## Zr4N in Cmce, interstitial He
r2SCAN results
binding energy (BE) of one additional He atom: -2.36 eV
relaxation volume of one He interstitial: 6.3 Å³
change in total magnetization of the cell upon insertion of one He atom: 0.00 Bohr magnetons